DFT results

When RbCd<sub>2</sub>BO<sub>3</sub>Cl<sub>2</sub> in #155 is calculated with DFT-PBEsol, the low-frequency dielectric constant is 6.1.